We ran PBEsol on TiCrPd4 in C2/m (remark: not the ground state) and found that its softest optical mode frequency at q = 0 (negative if unstable) is 98.19 cm-1.
We ran r²SCAN+D3(BJ) on CH2N4 in P1, no. 1 (external pressure of 6 GPa) and found that its softest optical mode frequency at q = 0 (negative if unstable) is 152.4 cm-1.
When In6GaSb2As5 in R3m, no. 160 is calculated with r2SCAN, the softest optical mode frequency at q = 0 (negative if unstable) is 24.01 cm-1, the mean κ_lat (T = 300 K) is 13.03 W/mK, the κ_lat ⊥ c at 300 K is 14.05 W/mK and the orientation-averaged phonon thermal conductivity at 300 K for isotopically pure material is 13.08 W/mK.
When MnFe2Ni in P4/mmm, no. 123 (external pressure of 2.5 GPa) is calculated with HSEsol, the softest optical mode frequency at q = 0 (negative if unstable) is 180.0 cm-1.
We ran PBEsol on Mg3Y3AgSi2 in P-62m, no. 189 and found that its softest optical mode frequency at q = 0 (negative if unstable) is 111.7 cm-1.
When TiTa2Mo5 in I4/mmm is calculated with EAM (force field), the softest optical mode frequency at q = 0 (negative if unstable) is 93.83 cm-1.
When CsKNa2Te2 in P4mm, no. 99 is calculated with HSE06, the softest optical mode frequency at q = 0 (negative if unstable) is 50.50 cm-1.
We ran PET-OMAD-S (machine-learned potential) on K2PdS2 in Cmc21 and found that its softest optical mode frequency at q = 0 (negative if unstable) is 24.41 cm-1.
We ran PBEsol on Ga2Al3As3Sb2 in Imm2, no. 44 (under biaxial strain of +3% in the (001) plane) and found that its softest optical mode frequency at q = 0 (negative if unstable) is 51.27 cm-1.
When HfWSi in Ima2, no. 46 is calculated with PET-OMat-S (machine-learned potential), the softest optical mode frequency at q = 0 (negative if unstable) is 87.17 cm-1.
When KLiPtF6 in P312 is calculated with PBEsol, the softest optical mode frequency at q = 0 (negative if unstable) is 85.97 cm-1, the orientationally averaged electronic relative permittivity ε_r,∞ is 2.206, the isotropically averaged refractive index n(λ → ∞) is 1.485 and the extraordinary minus ordinary refractive index is -0.061.
We ran HSE06+D3 on N in P63/mmc, no. 194 (external pressure of 0.5 GPa) and found that its softest optical mode frequency at q = 0 (negative if unstable) is -46.36 cm-1.
We ran PBEsol on Ti3Mo3SnGe in R3, no. 146 and found that its softest optical mode frequency at q = 0 (negative if unstable) is 104.7 cm-1.
We ran PET-OMat-S (machine-learned potential) on Pd2Cu2Zn in I4/mmm, no. 139 and found that its softest optical mode frequency at q = 0 (negative if unstable) is 105.3 cm-1.
When Ba2Mg3In in R-3m, no. 166 is calculated with r2SCAN, the softest optical mode frequency at q = 0 (negative if unstable) is 74.62 cm-1.
We ran HSE03 on FrPtF6 in R-3m, no. 166 (under biaxial strain of +1% in the (0001) plane) (remark: doubtful: the run may have ended in a false, metastable or unconverged electronic or spin state) and found that its softest optical mode frequency at q = 0 (negative if unstable) is -517.7 cm-1.